Calculated properties

GaO4ScZn (space group R3m) / QSGW with the vertex / band gap by QSGW with the vertex 5.57 eV / least direct gap by QSGW with the vertex 5.57 eV